Computed values

Within vdW-DF2, B2C2Sm (space group #127) (remark: other calculations of this phase find no net moment) is found to have a total spin moment of 5.59 μB/formula unit.